Computed values

Cu$_2$InGaS$_4$ (space group I$\bar{4}$, no. 82) / r2SCAN meta-GGA / Fröhlich effective mass for holes 1.1 m0 / electron Fröhlich mass 0.14 m0
FeSi$_4$P$_4$ (space group P1, no. 1) / r2SCAN meta-GGA / Fröhlich effective mass for holes 2.3 m0 / electron Fröhlich mass 0.64 m0